{"compound": "NiGeC", "space_group": "F-43m", "method": "DFT (PBEsol)", "volume of the unit cell [Å³]": 138.6, "number of atoms in the cell": 12}